Li2SnTeO6 (space group Pnn2) was studied in r²SCAN, where its Frohlich constant for electrons equals 2.12, its electron-polaron binding energy Eb equals 140 meV, its polaronic electron mass equals 0.68 m_0, its Fröhlich polaron coupling constant for holes equals 5.72 and its effective longitudinal optical phonon frequency equals 64 meV.
Within r²SCAN, Ca3Si9B36C (space group R3m) is found to have a Frohlich constant for electrons of 0.370, an electron-polaron binding energy Eb of 14 meV, a Fröhlich polaron coupling constant for holes of 0.378, a stabilisation energy of the hole polaron of 14 meV, a polaron mass for holes of 0.85 m_0 and an effective longitudinal optical phonon frequency of 37 meV.